DFT results

Zn₂Na₂AsP (space group No. 187)
functional: PBEsol
net moment per formula unit: 0.00 μB

CuB24N24 (space group P-31m)
functional: r2SCAN+D4
remark: the magnetic order is undecided
total magnetic moment per formula unit: 1.00 μB

Co₂Na₂K₃F₁₂ (space group No. 8)
functional: r2SCAN+U
remark: the magnetic order is undecided
magnetic moment: 5.00 μB/formula unit

Ni₆AuPd₅Co₂ (space group No. 5)
functional: PBEsol
remark: another spin order may be lower
net moment: 9.31 μB/formula unit

Sn4Se3S (space group Pmn21)
functional: HSE06
magnetic moment per formula unit: 0.00 μB

Ag₃NSeO₃ (space group No. 161)
functional: HSE06
total magnetic moment per formula unit: 0.00 μB

InPtMg (space group No. 216)
functional: r2SCAN
magnetic moment per formula unit: 0.00 μB

V₂STe₂ (space group No. 187)
functional: PBEsol
remark: another spin order may be lower
magnetic moment: 1.21 μB per formula unit

SnCeRbSe₃ (space group No. 11)
functional: r2SCAN+rVV10
magnetic moment: 1.00 μB/formula unit

H₂PbRu₂As₂O₁₀ (space group No. 12)
functional: LDA
remark: not the ground state
total spin moment: 1.80 μB per formula unit

Cr2ZrTe4 (space group P31m)
functional: r2SCAN+rVV10
total magnetic moment: 0.00 μB/formula unit

ZnBaSi₅ (space group No. 62)
functional: r2SCAN
total magnetic moment: 0.00 μB/formula unit

Cu₃MgO₆H₆Cl₂ (space group No. 164)
functional: r2SCAN0
total spin moment: 3.00 μB per formula unit

CrTlK₂Cl₈ (space group No. 10)
functional: r2SCAN+U+rVV10
magnetic moment: 3.0 μB per formula unit

Ni₄Co₂Fe₆Mn₃ (space group No. 2)
functional: r2SCAN
remark: another spin order may be lower
total magnetization per formula unit: 33.40 μ_B

TiHf2NbO8 (space group C222)
functional: HSE06
remark: another spin order may be lower
net magnetic moment: 1.00 μB/formula unit